Simulation summary

compound & space group & case & functional & remark & result \\
\hline
D022 tantalum trialuminide & - & absolute temperature 300 K & DFT-r2SCAN & - & median free path (heat carriers) 41 nm; median speed (heat carriers) 3.6 km/s; median lifetime (heat carriers) 14 ps \\
ScVP & P4/nmm, tetragonal & - & DFT-r2SCAN & - & interband ε2 (3 eV) 18; interband ε2 (5 eV) 7.8 \\
C$_8$H$_5$NO$_3$ & P2$_1$/c, monoclinic & - & r²SCAN+rVV10 & - & electron density of states mass 8.3 m_e; effective density of conduction states at 300 K 6e+20 per cm³; distance to the next conduction band 0.00 eV; hole mass 5.4 m_e; hole density of states mass 6.3 m_e; effective density of valence states at 300 K 3.9e+20 per cm³ \\
Mg$_2$Ir$_2$Ga & Immm, orthorhombic & - & DFT-r2SCAN & - & shear modulus 52.9 GPa; Young's modulus 140 GPa; Poisson ratio 0.32; density 9.90 g/cm³; hydrostatic bulk modulus 116 GPa; universal anisotropy index 0.76 \\
amorphous Al$_{0.8}$Ti$_{0.2}$O$_{1.6}$ on top of GaN & - & - & r²SCAN with hybrid band edges & a learned potential made the glass & hole barrier 1.33 eV \\
Mn3Co3Si2 & R3m & - & DFT-r2SCAN & - & log moment slope with log volume 1.58; hydrostatic bulk modulus 165 GPa \\
IrTa$_2$O$_7$ & Pnna, orthorhombic & - & r²SCAN+rVV10 & - & calculated least direct gap 0.50 eV \\
Sr2TmTaO6 & P21/c & - & DFT-r2SCAN & - & mean Bader charge (Sr) 1.62 e; mean Bader charge (Tm) 2.18 e; mean Bader charge (Ta) 3.01 e; mean Bader charge (O) -1.40 e \\
Y$_2$OTe$_2$ & C2/m, monoclinic & - & r²SCAN+rVV10 shifted to the HSE06 gap & - & calculated onset above band gap 0.23 eV; onset of direct absorption at 10 per μm 1.40 eV; direct absorption at 589 nm 13 per μm; efficiency of an ideal solar cell 0.5 μm thick by direct absorption 21.7 % \\
Fe$_2$RuGa & P4/mmm, tetragonal & - & DFT-r2SCAN & - & interband ε2 (3 eV) 14; interband ε2 (5 eV) 7.2 \\
LiLa$_2$CuO$_2$S$_2$ & P-4m2, tetragonal & - & HSE12s & - & volume 17.1 Å³ per atom \\
La$_4$FeRu$_3$As$_4$O$_4$ & P-4m2, tetragonal & 99Ru Mössbauer spectrum & DFT-r2SCAN & - & mean isomer shift against Ru metal -0.48 mm/s \\
Cs2ZnCl4 & Pnma & - & r²SCAN+rVV10 & - & rms displacement along one axis at 298 K (Cs) 0.182 Å; rms displacement along one axis at 298 K (Zn) 0.149 Å; rms displacement along one axis at 298 K (Cl) 0.193 Å \\
Ti$_2$TaN$_2$ & P-1, triclinic & - & DFT-r2SCAN & - & density 8.82 g/cm³; energy above competing phases 11 meV/atom; cohesive energy 6.94 eV/atom; states at Fermi level 0.40 per eV per atom \\
HfZrPt2AlBi & I-4, tetragonal & +2% [001] uniaxial strain, lateral dimensions fixed & DFT-PBEsol & - & mean electron mass 0.67 electron masses \\
BiInTeS$_2$ & P2$_1$/m, monoclinic & $\mathrm{N_{Te}}$ & r²SCAN+rVV10 with HSE06 band edges & - & transition level above valence band (+1/-1) 0.44 eV; transition level below conduction band (+1/-1) 1.17 eV \\